First-principles data

Sn2AgMgSr (#119); r2SCAN+D3(BJ); volume of the conventional unit cell: 259.7 Å³; number of atoms in the cell: 10; volume per atom: 25.97 Å³